Computed values

| formula | symmetry | functional | unit cell volume (Z = 2) [Å³] |
|---|---|---|---|
| tetragonal Au2 Ir2 Ti3 | I4/mmm | r²SCAN | 222.3 |